DFT results

Compound & Space group & Method & Result \\
\hline
Ba$_3$HfTi$_2$O$_9$ (barium hafnium titanium oxide) & Amm2, orthorhombic & PET-OMat-S (machine-learned potential) & conventional cell volume 422.3 Å³; number of atoms in the cell 30 \\
MgY$_3$O (magnesium yttrium oxide) & Pm-3m, cubic & PBEsol & conventional cell volume (5 atoms) 109.0 Å³; volume per atom 21.81 Å³ \\
YNiSi3 & Cmmm & revPBE & conventional cell volume (Z = 4) 333.4 Å³ \\
intermetallic TiNbWAl$_9$ & Fmm2, orthorhombic & PBEsol & conventional cell volume (Z = 4) 732.5 Å³ \\
LiThNSe & R-3m, rhombohedral & MACE-MPA-0+D3(BJ) (machine-learned potential) & conventional cell volume (hexagonal axes, Z = 6) 450.1 Å³ \\
Ga$_3$AlAs$_3$Sb & R3m, rhombohedral & HSE06 & conventional cell volume (hexagonal axes, 24 atoms) 581.9 Å³; volume per atom 24.24 Å³ \\
AlRhZrO$_5$ (aluminum rhodium zirconium oxide) & P2$_1$/c, monoclinic & r2SCAN & conventional cell volume (64 atoms) 666.2 Å³ \\
Sc2Co5AlB2 & P4/mbm & r2SCAN & conventional cell volume 221.4 Å³; number of atoms in the cell 20 \\